{"formula": "Cu5Al", "sg": "C2/m", "xc": "r2SCAN meta-GGA", "hyperbolic bandwidth [eV]": 0.00, "average imaginary part of the interband relative permittivity (800–2500 nm)": 14}
{"formula": "Cu2Sb-type MnAlGe", "sg": "P4/nmm", "case": "dilute Co solute", "xc": "r2SCAN meta-GGA", "remark": "it replaces Mn", "enthalpy of solution at saturation [eV]": 0.72, "solute misfit volume [Å³ per solute atom]": -0.2, "impurity magnetic moment [μB]": -1.0}